Simulation summary

## Fr3CoF6 (No. 2)
r2SCAN+U results
magnetic moment per formula unit: 0.00 μB

## K2MgMoO2(PO4)2 (No. 1)
DFT-r2SCAN results
total magnetic moment: 0.00 μB per formula unit

## RbFeN2 (Fd-3m)
DFT-r2SCAN results
net magnetic moment: 0.00 μB/formula unit

## Rb2ZnCr2Se4 (No. 134)
r2SCAN+rVV10 results
magnetic moment: 8.00 μB/formula unit

## VCrIr3Fe3 (P-6m2)
DFT-PBEsol results
remark: doubtful: two programs disagree under PBEsol; another spin order may be lower
total magnetic moment per formula unit: 1.78 μB

## Li3DyS3 (No. 148)
DFT-r2SCAN results
remark: 4f moments left out
magnetic moment: 0.00 μB per formula unit

## NaZr2TaC2S2 (No. 166)
DFT-r2SCAN results
net magnetic moment: 0.00 μB per formula unit

## C14 WBe2
DFT-r2SCAN results
magnetic moment: 0.00 μB/formula unit

## Fe3Pt5 (No. 6)
DFT-r2SCAN results
remark: another spin order may be lower
net magnetic moment per formula unit: 10.80 μB

## GdCoPbSi2 (No. 5)
DFT-r2SCAN results
remark: another spin order may be lower
net magnetic moment per formula unit: 6.94 μB

## PbNiPuO6 (No. 163)
r2SCAN+U results
total spin moment per formula unit: 0.00 μB

## D019 Ti3Ga (P63/mmc)
DFT-r2SCAN results
net moment: 0.00 μB/formula unit

## SrInMnO4 (No. 107)
DFT-r2SCAN results
remark: not the ground state
magnetic moment per formula unit: 3.89 μB

## Ti5Co (No. 123)
DFT-HSE06 results
net magnetic moment: 0.21 μB per formula unit

## ZrWNi6 (No. 187)
DFT-r2SCAN results
magnetic moment: 0.00 μB/formula unit

## Ag4O3 (No. 141)
DFT-HSE06 results
total spin moment per formula unit: 0.00 μB

## MgSn2O5 (No. 63)
DFT-HSE06 results
magnetic moment: 0.00 μB/formula unit

## K3TlP2 (No. 72)
DFT-r2SCAN results
total magnetic moment: 0.00 μB per formula unit

## Li2PbW3O12 (No. 15)
r2SCAN+U results
net moment: 0.00 μB per formula unit

## Ba3HfMn2O9 (No. 156)
DFT-PBEsol results
net moment: 0.00 μB per formula unit

## perovskite KCuF3 (I4/mcm)
RPBE results
remark: in its own antiferromagnetic order
total spin moment: 0.00 μB per formula unit

## NaPb2IO6 (P21/c)
r2SCAN+rVV10 results
net magnetic moment per formula unit: 0.00 μB

## NaZn4Sb3 (No. 166)
DFT-PBE results
total magnetic moment: 0.00 μB/formula unit

## PdTe (palladium monotelluride) (No. 194)
DFT-PBEsol results
net magnetic moment: 0.00 μB/formula unit

## Ba2SrTi2O7 (I4/mmm)
r2SCAN+rVV10 results
net moment: 0.00 μB/formula unit

## Ti4TaN5 (No. 71)
DFT-r2SCAN results
total spin moment per formula unit: 0.00 μB

## Ce2HfN2S2 (No. 139)
rMS-RPBEl results
remark: another spin order may be lower
net moment: 1.99 μB/formula unit

## CaGe2 (calcium digermanide) (No. 164)
DFT-r2SCAN results
magnetic moment: 0.00 μB per formula unit

## Ge2SeS (No. 160)
optB86b-vdW results
total spin moment per formula unit: 0.00 μB

## La3BiO6 (No. 148)
DFT-r2SCAN results
total spin moment per formula unit: 0.00 μB

## inverse perovskite Er3InN
LDA (VWN) results
remark: other calculations of this phase find no net moment
total magnetic moment per formula unit: 7.86 μB

## Fe3CoNi2 (No. 47)
DFT-PBE results
remark: another spin order may be lower
magnetic moment per formula unit: 10.60 μB